Calculated properties

Compound; Space group; Functional; Cell volume (hexagonal axes, Z = 18) [Å³]; Volume per atom [Å³]
magnesium selenite (MgSeO3); #148; r2SCAN; 1158; 12.87